{"formula": "NiFBr", "sg": "P2₁/m, No. 11", "xc": "rVV10", "unit cell volume (6 atoms) [Å³]": 110.8}
{"formula": "SrMoMnP₂", "sg": "I4̄m2, No. 119", "xc": "DFT-r2SCAN", "volume of the conventional unit cell (Z = 2) [Å³]": 192.7, "volume per atom [Å³]": 19.27}
{"formula": "CoAu₂AgIn", "sg": "P3m1, No. 156", "xc": "MACE-MPA-0 (machine-learned potential)", "volume of the unit cell [Å³]": 95.76, "number of atoms in the cell": 5, "volume per atom [Å³]": 19.15}
{"formula": "HfZrTi₂S₈", "sg": "Pm, No. 6", "xc": "DFT-PBE", "unit cell volume (12 atoms) [Å³]": 230.1}
{"formula": "Co₂MgAl", "sg": "I4/mmm, No. 139", "xc": "SevenNet-l3i5 (machine-learned potential)", "unit cell volume [Å³]": 98.29, "number of formula units Z": 2}
{"formula": "Cd₂As₃P", "sg": "C2, No. 5", "xc": "DFT-r2SCAN", "conventional cell volume (12 atoms) [Å³]": 295.8, "volume per atom [Å³]": 24.65}
{"formula": "Ba₂AgSb", "sg": "Fm3̄m, No. 225", "xc": "DFT-PBEsol", "unit cell volume [Å³]": 546.9, "number of atoms in the cell": 16}
{"formula": "Ni₂ZrGe₂", "sg": "P4/nmm, No. 129", "xc": "DFT-PBEsol", "unit cell volume (Z = 2) [Å³]": 144.0, "volume per atom [Å³]": 14.40}
{"formula": "Hf₂ZrTiSe₈", "sg": "P3m1, No. 156", "xc": "rVV10", "conventional cell volume [Å³]": 300.4, "number of formula units Z": 1, "volume per atom [Å³]": 25.03}
{"formula": "IrRh₃P₈", "sg": "P1, No. 1", "xc": "DFT-HSE06", "cell volume V [Å³]": 177.8, "number of formula units Z": 1, "volume per atom [Å³]": 14.82}
{"formula": "BiGaTeO₆", "sg": "P321, No. 150", "xc": "DFT-r2SCAN", "conventional cell volume [Å³]": 339.4, "number of atoms in the cell": 27, "volume per atom [Å³]": 12.57}
{"formula": "defect chalcopyrite ZnGa₂S₄", "sg": "I4̄, No. 82", "xc": "DFT-PBEsol", "unit cell volume [Å³]": 285.1, "number of formula units Z": 2}
{"formula": "Mn₅Fe₄O₁₂", "sg": "P1̄, No. 2", "xc": "r²SCAN+U", "cell volume V (42 atoms) [Å³]": 468.3}
{"formula": "BaCd₂", "sg": "Imma, No. 74", "xc": "DFT-HSE06", "unit cell volume (12 atoms) [Å³]": 392.9, "volume per atom [Å³]": 32.74}
{"formula": "BaZr4Se8", "sg": "R-3m", "xc": "r²SCAN+rVV10", "unit-cell volume (hexagonal axes) [Å³]": 1156, "number of atoms in the cell": 39}
{"formula": "Zr₃Ru₃As₂Se", "sg": "P6̄2m, No. 189", "xc": "DFT-r2SCAN", "volume of the unit cell (9 atoms) [Å³]": 148.1}
{"formula": "TbOBr", "sg": "R3̄m, No. 166", "xc": "rev-vdW-DF2", "unit cell volume (hexagonal axes, 18 atoms) [Å³]": 380.3}
{"formula": "YSc2Zr4Ir3", "sg": "P4/mbm", "xc": "DFT-r2SCAN", "cell volume V (20 atoms) [Å³]": 434.0, "volume per atom [Å³]": 21.70}
{"formula": "K₂Pt₃S₄", "sg": "Fddd, No. 70", "xc": "DFT-PBEsol", "unit cell volume (72 atoms) [Å³]": 1678, "volume per atom [Å³]": 23.30}
{"formula": "Ga₂Al₂N₃As", "sg": "Cm, No. 8", "xc": "SevenNet-0 (machine-learned potential)", "unit cell volume [Å³]": 222.0, "number of atoms in the cell": 16}
{"formula": "Li2SrGeS4", "sg": "I-42m", "xc": "DFT-HSE06", "cell volume V (16 atoms) [Å³]": 336.2, "volume per atom [Å³]": 21.01}
{"formula": "TiAuGa₂", "sg": "P4/mmm, No. 123", "xc": "DFT-HSE06", "cell volume V (Z = 1) [Å³]": 63.70, "volume per atom [Å³]": 15.92}
{"formula": "LaFeSnO₅", "sg": "P2₁2₁2₁, No. 19", "xc": "r²SCAN+U+rVV10", "volume of the unit cell (64 atoms) [Å³]": 836.5}
{"formula": "Zr₂TiNiPd₃As₄", "sg": "Pm, No. 6", "xc": "DFT-r2SCAN", "conventional cell volume [Å³]": 188.6, "number of formula units Z": 1}
{"formula": "YMg₂Pd₃", "sg": "P3̄m1, No. 164", "xc": "DFT-r2SCAN", "cell volume [Å³]": 107.5, "number of atoms in the cell": 6}
{"formula": "La₂ONBr", "sg": "C2/m, No. 12", "xc": "DFT-r2SCAN", "volume of the unit cell (20 atoms) [Å³]": 461.2}
{"formula": "RbTaSiS5", "sg": "P-1", "xc": "r²SCAN+rVV10", "cell volume V [Å³]": 386.4, "number of atoms in the cell": 16}
{"formula": "FeCo₄Al₃", "sg": "P4/mmm, No. 123", "xc": "HSE12s", "remark": "doubtful", "unit cell volume [Å³]": 104.6, "number of formula units Z": 1, "volume per atom [Å³]": 13.07}
{"formula": "LaNbO4", "sg": "I41/a", "xc": "PET-MAD-S 1.6+D3(BJ) (machine-learned potential)", "conventional cell volume (Z = 4) [Å³]": 335.1}
{"formula": "Ba2Cu2US5", "sg": "C2/m", "xc": "DFT-r2SCAN", "volume of the conventional unit cell (Z = 2) [Å³]": 469.2}
{"formula": "BeCdHg₃Te₅", "sg": "P1, No. 1", "xc": "PET-OMat-S (machine-learned potential)", "unit cell volume [Å³]": 333.2, "number of formula units Z": 1, "volume per atom [Å³]": 33.32}
{"formula": "Cs₂KCu₄₄Ag₆", "sg": "P3̄m1, No. 164", "xc": "DFT-r2SCAN", "unit-cell volume (53 atoms) [Å³]": 889.9}